First-principles data

crystal, symmetry, method, remark, result
Co2FeSi(100) [Fm-3m] on top of Cu2HgGeS4(001) [I-42m], -, r²SCAN+rVV10, -, shortest interatomic distance across the interface 2.22 angstrom; dipole-induced potential shift at the interface -0.06 eV
TaCoGa, P-6m2, DFT (r2SCAN), -, Ga 4p electron count per atom (filled states) 2.5; EF-referenced center of mass of the occupied Ga 4p partial DOS -3.57 eV
Hf2TiAu, P4/mmm, DFT (r2SCAN), -, spectral width of the indefinite-permittivity range 0.00 eV; average interband dielectric loss factor ε″ over the 800–2500 nm band 40
"WSi2 on Si(111), with segregated C", -, r²SCAN with HSE06 band edges, this method failed its lab check, electron Schottky barrier 0.74 eV; hole Schottky barrier 0.37 eV
CsNaTiO3, Cmcm, DFT (r2SCAN), -, formation energy relative to the convex hull 0.0 meV atom⁻¹; atomisation energy per atom 5.14 eV atom⁻¹; ρ 4.41 g cm⁻³
MnIBr, P21/c, r²SCAN+U+rVV10, -, formation energy relative to the convex hull 8 meV atom⁻¹; ρ 4.70 g cm⁻³; heat of formation with spin-orbit effects included -1.034 eV atom⁻¹
Mg5Cu, P4/mmm, DFT (r2SCAN), -, bulk modulus B 46 GPa
Mg2La2Ag3AuIn2, C2, SevenNet-0 (machine-learned potential), -, frequency of the lowest Γ-point optical mode (negative values denote imaginary frequencies) 32.73 1/cm